* hexagonal BaCrS₃ in P6₃/mmc, #194: r²SCAN plasma frequency 1.05 eV, rms Fermi velocity 1.00 ×10⁵ m/s, resistivity times mean free path 61.5 ×10⁻¹⁶ Ω m², lowest plasma frequency 0.80 eV, highest plasma frequency 1.16 eV, resistivity times mean free path along best axis 52.0 ×10⁻¹⁶ Ω m²
* orthorhombic Zr₃TiAs₂ in Immm, #71: r²SCAN plasma frequency 2.41 eV, rms Fermi velocity 3.35 ×10⁵ m/s, resistivity times mean free path 32.3 ×10⁻¹⁶ Ω m², lowest plasma frequency 1.97 eV, highest plasma frequency 2.71 eV, resistivity times mean free path along best axis 25.0 ×10⁻¹⁶ Ω m²
* tetragonal VPd₆Ag in P4/mmm, #123: r²SCAN plasma frequency 3.69 eV, rms Fermi velocity 2.87 ×10⁵ m/s, resistivity times mean free path 12.0 ×10⁻¹⁶ Ω m², lowest plasma frequency 2.52 eV, highest plasma frequency 4.15 eV, resistivity times mean free path along best axis 9.92 ×10⁻¹⁶ Ω m²
* monoclinic Zn₂Ni₉O₁₃ in C2/m, #12: r2SCAN+U plasma frequency 1.22 eV, rms Fermi velocity 1.80 ×10⁵ m/s, resistivity times mean free path 67.5 ×10⁻¹⁶ Ω m², lowest plasma frequency 0.12 eV, highest plasma frequency 1.97 eV, resistivity times mean free path along best axis 27.9 ×10⁻¹⁶ Ω m²
* Zr3Ni2PdAl3 in P-62m: r²SCAN plasma frequency 2.78 eV, rms Fermi velocity 3.51 ×10⁵ m/s, resistivity times mean free path 24.1 ×10⁻¹⁶ Ω m², lowest plasma frequency 1.15 eV, highest plasma frequency 4.52 eV, resistivity times mean free path along best axis 9.46 ×10⁻¹⁶ Ω m²
* AuNb2S4 in P3m1: r2SCAN+rVV10 plasma frequency 2.41 eV, rms Fermi velocity 3.34 ×10⁵ m/s, resistivity times mean free path 28.7 ×10⁻¹⁶ Ω m², lowest plasma frequency 0.54 eV, highest plasma frequency 2.93 eV, resistivity times mean free path along best axis 19.5 ×10⁻¹⁶ Ω m²
* trigonal TiSnNbO₆ in P3̄1c, #163: r2SCAN+U plasma frequency 2.65 eV, rms Fermi velocity 3.89 ×10⁵ m/s, resistivity times mean free path 27.8 ×10⁻¹⁶ Ω m², lowest plasma frequency 2.45 eV, highest plasma frequency 2.75 eV, resistivity times mean free path along best axis 25.0 ×10⁻¹⁶ Ω m²
* tetragonal PdZn₈ in I4/mmm, #139: r²SCAN plasma frequency 7.91 eV, rms Fermi velocity 13.3 ×10⁵ m/s, resistivity times mean free path 10.9 ×10⁻¹⁶ Ω m², lowest plasma frequency 7.45 eV, highest plasma frequency 8.75 eV, resistivity times mean free path along best axis 9.30 ×10⁻¹⁶ Ω m²